Calculated properties

According to r²SCAN, Rh8Al (space group I4/mmm) has a density of states at the Fermi level of 1.18 per eV per atom.
At the r²SCAN+U level, tetragonal bismuth iron oxide BiFeO4 (space group I4_1md) shows an rms atomic displacement of bismuth per Cartesian direction at 298 K of 0.062 angstrom, an rms atomic displacement of iron per Cartesian direction at 298 K of 0.072 angstrom and an rms atomic displacement of oxygen per Cartesian direction at 298 K of 0.084 angstrom.
At the LDA (VWN) level, a thin (100)-oriented layer of Sr-Mg-Ir compound SrMg2Ir2 (≈11-Å-thick layer, indices in the ordered crystal's lattice basis) shows a computed E_gap of 0.00 eV.
At the HSE level, triclinic indium aluminum gallium selenide In2AlGaSe4 (space group P1) ((010) plane strained biaxially by +0.8%) shows a computed E_gap of 0.71 eV.
According to r²SCAN+rVV10, triclinic C3H4BN2Cl3 (space group P-1) has a formation enthalpy of -0.51 eV per atom.
According to r²SCAN + spin-orbit coupling, tetragonal rubidium lanthanum molybdenum oxide RbLaMo2O8 (space group P4/nnc) has a spin splitting ΔE_VB of 0.00 meV, a valence-band spin-splitting coefficient α of 0.00 eV Å, an energy separation of the spin-split conduction bands of 0.00 meV and a conduction band spin splitting parameter α_c of 0.00 eV Å.
According to r²SCAN+rVV10, monoclinic ScSb3S6 (space group P2_1/m) has an average Sc Bader charge of 1.87 e, an average Sb Bader charge of 1.25 e and an average S Bader charge of -0.94 e.
According to LDA, triclinic C9H11NS3 (space group P1) has a harmonic average of the effective mass of holes over crystal directions of 3.109 m0.
At the r²SCAN level, orthorhombic Mg-Cu-Ag compound Mg2CuAg5 (space group Pbam) shows an ε_2 at 0.5 eV excluding the intraband (Drude) term of 18, an ε_2 at 0.75 eV excluding the intraband (Drude) term of 5.2, an ε_2 at 1 eV excluding the intraband (Drude) term of 2.5, an ε_2 at 1.25 eV excluding the intraband (Drude) term of 1.4, an ε_2 at 1.5 eV excluding the intraband (Drude) term of 0.96 and an ε_2 at 2 eV excluding the intraband (Drude) term of 0.72.
At the r²SCAN+rVV10 shifted to the HSE06 gap level, hexagonal C6H6N9Na3O3 (space group P-62c) shows a refractive index in the long-wavelength limit of 1.74, an optical permittivity ε_opt of 3.01, an index of refraction at 589 nm of 1.78, a long-wavelength Δn of 0.401, a refractive-index anisotropy at 589 nm of 0.444 and a V-number of 24.
According to r²SCAN, gallosilicate sodalite Na4Ga3Si3O12Cl has an elastic shear modulus of 25.1 GPa, an elastic modulus of 66.0 GPa, a Poisson's ratio (μ) of 0.32, a density of 2.85 g/cm3, a bulk modulus under hydrostatic loading of 60.1 GPa and a universal anisotropy factor A_U of 0.25.
At the r²SCAN+rVV10 with HSE06 band edges level, the N_Se defect in orthorhombic rubidium palladium selenide Rb2Pd3Se4 (space group Fddd) shows an E(+1/0) - E_VBM of 0.06 eV, an E_CBM - E(+1/0) of 1.57 eV, an E(0/-1) - E_VBM of 0.99 eV and an E_CBM - E(0/-1) of 0.64 eV.
At the HSE level, Ag on Zn's site next to interstitial Li in wurtzite ZnO (space group P63mc) shows a net spin moment at charge +1 of 1 μ_B and a net spin moment at charge 0 of 0 μ_B.
According to r²SCAN+rVV10, monoclinic thallium gold tin sulfide TlAuSnS3 (space group P2_1/m) has an electron effective mass along b of 0.34 m0, an effective electron mass in the c direction of 0.62 m0 and an electron effective mass perpendicular to the bc plane of 2.3 m0.
According to r²SCAN, Ca2Pt4CuSb3 (space group P-4m2) has an average Ca Bader charge of 1.48 e, an average Pt Bader charge of -1.07 e, an average Cu Bader charge of 0.17 e and an average Sb Bader charge of 0.38 e.
At the GGA-PBEsol level, C substituting for P in ZrP2S6 (space group P42/m) (1 in 8) shows a substitution energy E_sub of 2.49 eV.